Computed values

Crystal; Space group; Theory; Remark; Total magnetic moment [μB/formula unit]
Na3IrHg2Sn3; P-62m; DFT (r2SCAN); -; 0.00
Fe2Sc2F13; P-4; DFT (r2SCAN); -; 0.00
Cr5Ir6Si; Immm; DFT (r2SCAN); -; 0.00
Os2Zn2In; I4/mmm; DFT (r2SCAN); -; 0.00
BaO3; P-421m; r2SCANh; -; 0.00
PbOsF6; P-1; DFT (r2SCAN); -; 0.00
Sr8Cr3N8; C2/m; DFT (r2SCAN); -; 0.00
NiIrP6; Pmmn; DFT (r2SCAN); the magnetic order is undecided; 0.00
NbCrFe; Cm; DFT-PBE; -; 0.00
CrV2Te3; Cmcm; r2SCAN+rVV10; the magnetic order is undecided; 0.00
Pt2Ga3; P-3m1; DFT (r2SCAN); -; 0.00
SiH3F; Cmc21; DFT (r2SCAN); -; 0.00
RbK3V2O6; P63/mcm; PBE+U; another spin order may be lower; 2.00
Ta2ZnC; P63/mmc; DFT (r2SCAN); -; 0.00
Zn5Al2S8; I-4m2; r2SCAN+rVV10; -; 0.00
Ca2HoZn3; P4/mmm; DFT (r2SCAN); 4f moments left out; 0.00
wurtz-stannite Cu2MnSiS4; -; HSEsol; other calculations of this phase find no net moment; 5.00
CaGa2; P63/mmc; DFT-PBEsol; -; 0.00
LiTbO2; R-3m; DFT (r2SCAN); 4f moments left out; 0.00
LuTiSbO6; P312; hybrid DFT (HSE06); -; 0.00
Sr3Fe2O4I2; I4/mmm; PBEsol+SOC; another spin order may be lower; 6.81
Na2Cd; P63/mmc; r2SCAN+rVV10; -; 0.00
LaIrGe; P4/nmm; DFT (r2SCAN); -; 0.00
LuCo3; R-3m; HSE06+D3; -; 4.43
Ag2MnV3O8; P31c; PBE+U; another spin order may be lower; 7.99
NaAsS2; P21/c; DFT (r2SCAN); -; 0.00
Ir2Ni12CuAg; Cmmm; BEEF-vdW; another spin order may be lower; 8.44
CsW3Br3Cl4; P-31c; r2SCAN+U+rVV10; -; 0.00
TlMnCl3; Pnma; optPBE-vdW; other calculations of this phase find no net moment; 5.0
MnFe2Ni9; P4/mmm; DFT-PBE; -; 14.23
Mn2PtNi9; Cmmm; DFT-PBE; another spin order may be lower; 11.29
LiTa3O8; P2; DFT (r2SCAN); -; 0.00